First-principles data

CaY3Mn4Si4 (P4mm, #99); r²SCAN; states at the Fermi level per eV per atom of its element (Ca 3d): 0.36; states at the Fermi level per eV per atom of its element (Y 4d): 0.76; states at the Fermi level per eV per atom of its element (Mn 3d): 0.57; states at the Fermi level per eV per atom of its element (Si 3p): 0.13
Ag4SiTe5 (I4, #79); r²SCAN+rVV10; states at the Fermi level per eV per atom of its element (Ag 4d): 0.11; states at the Fermi level per eV per atom of its element (Si 3p): 0.080; states at the Fermi level per eV per atom of its element (Te 5s): 0.011; states at the Fermi level per eV per atom of its element (Te 5p): 0.49
UTe2Br (C2/m, #12); r²SCAN+rVV10; states at the Fermi level per eV per atom of its element (U 6d): 0.15; states at the Fermi level per eV per atom of its element (U 5f): 0.60; states at the Fermi level per eV per atom of its element (Te 5s): 0.004; states at the Fermi level per eV per atom of its element (Te 5p): 0.28; states at the Fermi level per eV per atom of its element (Br 4p): 0.026
Pt5IrSe12 (C2/m); r²SCAN+rVV10; states at the Fermi level per eV per atom of its element (Pt 5d): 0.086; states at the Fermi level per eV per atom of its element (Ir 5d): 0.40; states at the Fermi level per eV per atom of its element (Se 4p): 0.25
SrIrCu2 (R3m); r²SCAN; states at the Fermi level per eV per atom of its element (Sr 4d): 0.13; states at the Fermi level per eV per atom of its element (Ir 5d): 0.75; states at the Fermi level per eV per atom of its element (Cu 3d): 0.21
Na3NpZr2S6 (C2/m, #12); r²SCAN; states at the Fermi level per eV per atom of its element (Np 6d): 0.51; states at the Fermi level per eV per atom of its element (Np 5f): 0.29; states at the Fermi level per eV per atom of its element (Zr 4d): 1.27; states at the Fermi level per eV per atom of its element (S 3p): 0.088
Y5AsS4 (Immm, #71); r²SCAN; states at the Fermi level per eV per atom of its element (Y 4d): 0.69; states at the Fermi level per eV per atom of its element (As 4s): 0.005; states at the Fermi level per eV per atom of its element (As 4p): 0.10; states at the Fermi level per eV per atom of its element (S 3p): 0.071
La12GaSi5 (Immm, #71); r²SCAN; states at the Fermi level per eV per atom of its element (La 5d): 0.92; states at the Fermi level per eV per atom of its element (La 4f): 0.081; states at the Fermi level per eV per atom of its element (Ga 4s): 0.012; states at the Fermi level per eV per atom of its element (Ga 4p): 0.23; states at the Fermi level per eV per atom of its element (Si 3p): 0.16
Mn2Ni3Ga (P-3m1, #164); r²SCAN; states at the Fermi level per eV per atom of its element (Mn 3d): 0.23; states at the Fermi level per eV per atom of its element (Ni 3d): 1.01; states at the Fermi level per eV per atom of its element (Ga 4s): 0.050; states at the Fermi level per eV per atom of its element (Ga 4p): 0.42
MnPd2Cu5 (Pbam, #55); r²SCAN; states at the Fermi level per eV per atom of its element (Mn 3d): 0.20; states at the Fermi level per eV per atom of its element (Pd 4d): 0.13; states at the Fermi level per eV per atom of its element (Cu 3d): 0.086
Y2RhPd (Pmc21, #26); r²SCAN; states at the Fermi level per eV per atom of its element (Y 4d): 0.67; states at the Fermi level per eV per atom of its element (Rh 4d): 0.29; states at the Fermi level per eV per atom of its element (Pd 4d): 0.095
Mg3Cu8In (P3m1, #156); r²SCAN; states at the Fermi level per eV per atom of its element (Cu 3d): 0.10; states at the Fermi level per eV per atom of its element (In 5s): 0.066; states at the Fermi level per eV per atom of its element (In 5p): 0.83
Ba6P2NS (P21/c); r²SCAN+rVV10; states at the Fermi level per eV per atom of its element (Ba 5d): 0.31; states at the Fermi level per eV per atom of its element (P 3p): 0.096; states at the Fermi level per eV per atom of its element (N 2p): 0.057; states at the Fermi level per eV per atom of its element (S 3p): 0.042
Sr2GaSnAs (P21/m, #11); r²SCAN+rVV10; states at the Fermi level per eV per atom of its element (Sr 4d): 0.032; states at the Fermi level per eV per atom of its element (Ga 4s): 0.002; states at the Fermi level per eV per atom of its element (Ga 4p): 0.055; states at the Fermi level per eV per atom of its element (Sn 5s): 0.00; states at the Fermi level per eV per atom of its element (Sn 5p): 0.013; states at the Fermi level per eV per atom of its element (As 4s): 0.00
Ti6CuAl3 (P21/m, #11); r²SCAN; states at the Fermi level per eV per atom of its element (Ti 3d): 0.74; states at the Fermi level per eV per atom of its element (Cu 3d): 0.11; states at the Fermi level per eV per atom of its element (Al 3p): 0.18
Ti4PdAl5 (P4/mmm); r²SCAN; states at the Fermi level per eV per atom of its element (Ti 3d): 1.17; states at the Fermi level per eV per atom of its element (Pd 4d): 0.19; states at the Fermi level per eV per atom of its element (Al 3p): 0.21